Computed values

- C<sub>12</sub>H<sub>18</sub>Cl<sub>4</sub>N<sub>4</sub>Zn (P-1): r²SCAN+rVV10 unit cell volume 857.2 Å³, number of atoms in the cell 78
- ZnBa<sub>2</sub>Si<sub>3</sub> (P6/mmm): r²SCAN unit cell volume (Z = 2) 310.0 Å³
- Pb<sub>4</sub>BaSe<sub>5</sub> (I4/m): r²SCAN+rVV10 unit cell volume 609.2 Å³, number of atoms in the cell 20
- CuZn4S4F (P213): r²SCAN unit cell volume 755.2 Å³, number of formula units Z 4, volume per atom 18.88 Å³
- Hf<sub>3</sub>Mg<sub>2</sub>Na (P-6m2): r²SCAN+rVV10 unit cell volume (Z = 1) 141.1 Å³
- BTe (R3m): rev-vdW-DF2 unit cell volume (hexagonal axes, Z = 6) 252.0 Å³
- Rb2SiP2 (Ibam): r²SCAN+D3(BJ) unit cell volume (20 atoms) 580.9 Å³, volume per atom 29.04 Å³
- AgRb<sub>5</sub>SOTe (P4mm): r²SCAN unit cell volume (Z = 1) 364.4 Å³